We ran r2SCAN+rVV10 on amorphous Zn23.8Ga12.1Zr7.4O56.7 (remark: a learned potential made the glass) and found that its high-frequency dielectric constant ε_∞ is 4.05 and its total static dielectric constant is 14.8. We ran r2SCAN+rVV10 on amorphous Al19.6Si7.7Y5.8La5.4O61.5 (remark: a learned potential made the glass) and found that its high-frequency dielectric constant ε_∞ is 3.05 and its total static dielectric constant is 11.2.